Calculations on InGa4S7 [Pmn2_1, orthorhombic] with r2SCAN+rVV10 yield a single-crystal elastic constant C44 of 13.5 GPa, a single-crystal elastic constant C55 of 18.0 GPa and a single-crystal elastic constant C66 of 15.1 GPa.